Simulation summary

Within r²SCAN and r²SCAN+rVV10, Ca12Bi4PN3 [Im-3m] is found to have a highest LO frequency of the IR-active modes of 491 cm⁻¹.
Within r²SCAN and r²SCAN+rVV10, Ag2HgGeTeS3 [Cm] is found to have a highest LO frequency of the IR-active modes of 394 cm⁻¹.